DFT (PBEsol) predicts that Li2AcBSe4 (I-42m) (remark: doubtful) has an εs of 11.9.

r2SCAN and HSE06 gives CuCdF4 (I4/mcm) an εs of 6.9.

r2SCAN+U and HSE06 predicts that K2CrH2F8 (P2_1/c) has an εs of 5.0.

r2SCAN and HSE06 predicts that Sr2PtIrO6 (C2/m) has an εs of 19.9.

DFT (PBEsol) predicts that AlB4N5 (I-4m2) has an εs of 8.6.

DFT (r2SCAN) gives YAlO3 (Pnma) (-1.6% equibiaxial strain in (001)) an εs of 16.5. Experiment gives unstrained YAlO3 (orthorhombic, Pnma) a static permittivity of 16 (at 1 MHz).

r2SCAN and r2SCAN+rVV10 gives C5H8ClN3 (C2/m) an εs of 5.0.

r2SCAN+U and HSE06 gives Ba3CrZr2O9 (C2/m) an εs of 60.2.

DFT (r2SCAN) predicts that Be5CdTe6 (P31m) has an εs of 8.7.

r2SCAN and r2SCAN+rVV10 gives paralaurionite (Pb(OH)Cl) an εs of 20.4.

r2SCAN+D3(BJ) gives Te4As3PS2 (Cm) (remark: doubtful) an εs of 91.6.

r2SCAN+U and HSE06 gives Ca2Fe(PO4)2·4H2O (P-1) an εs of 6.9.

r2SCAN and r2SCAN+rVV10 gives Mg5TeSe4 (P3m1) an εs of 6.9.

DFT (r2SCAN) predicts that ZnS2 (Pa-3) has an εs of 16.4.

r2SCAN and r2SCAN+rVV10 gives TlSbP2Se6 (P2_1) an εs of 19.5.

DFT (r2SCAN) gives pyrite PtN2 (uniaxial strain ε = -1.5% along [001]) an εs of 18.6.

r2SCAN+U and HSE06 predicts that GdCrTeO6 (P-31c) has an εs of 12.6.

DFT (r2SCAN) gives Na2MoO2F4 (P21/c) an εs of 5.3.

r2SCAN and r2SCAN+rVV10 predicts that Ruddlesden-Popper Cs2CdCl4 has an εs of 6.8.

r2SCAN and r2SCAN+rVV10 gives C3H5LiO2 (P2_1/c) an εs of 3.2.

DFT (r2SCAN) predicts that LiHg2AlSe4 (I-4) (under biaxial strain of +3% in the (110) plane, other dimensions fixed) (remark: doubtful) has an εs of 16.1.

r2SCAN+U gives WMoO6 (P-1) an εs of 51.4.

r2SCAN and HSE06 predicts that double perovskite Ca2InOsO6 has an εs of 17.5.

DFT-LDA predicts that zincblende MgSe has an εs of 7.2.

r2SCAN and r2SCAN+rVV10 gives RbDyZnTe3 (Cmcm) an εs of 11.9.

DFT (r2SCAN) predicts that AgAlSiS4 (I-4) (-0.5% equibiaxial strain in (001)) has an εs of 7.3.

DFT (r2SCAN) predicts that NaOCN (R3m) has an εs of 4.1.

DFT (r2SCAN) gives SrHfO3 (Cmcm) (+1% equibiaxial strain in (001)) an εs of 38.2. Experiment gives unstrained SrHfO3 (Pnma) a static permittivity of 31 (ceramic, at 1 MHz).

DFT (r2SCAN) gives Pr3HfAs2F7 (R3m) an εs of 28.6.

DFT (r2SCAN) predicts that CsRbOsO2F4 (Cm) (-1.5% biaxial strain in the (001) plane) has an εs of 7.6.

r2SCAN and r2SCAN+rVV10 predicts that Bi3SbSe6 (P2_1/m) has an εs of 56.4.

DFT (r2SCAN) gives Na3MoO3N (Pmn2_1) an εs of 5.1.